DFT results

TiCoH4 in I41/amd by r²SCAN => net magnetisation per formula unit 0.00 Bohr magnetons
AlGaCo₂ in Fm3̄m, #225 by r²SCAN => total magnetic moment 0.00 μB/formula unit
IrRhCo₆ in Fm3̄m, #225 by r²SCAN => net magnetic moment 13.93 μB per formula unit
Mg₃B₂O₂ in R3̄m, #166 by GGA-PBE => magnetic moment 0.00 μB/formula unit
GaCdMn₄C₂ in P6̄m2, #187 by r²SCAN (remark: another spin order may be lower) => magnetic moment 10.16 μB/formula unit
Mg₂Na₃SbS₆ in C2/m, #12 by r2SCAN+rVV10 => net moment per formula unit 0.00 μB
MgNa₂Te₂ in Ibam, #72 by r²SCAN => total spin moment per formula unit 0.00 μB
Ce₃Si₂ in P4/mbm, #127 by r²SCAN (remark: the magnetic order is undecided) => magnetic moment 4.39 μB per formula unit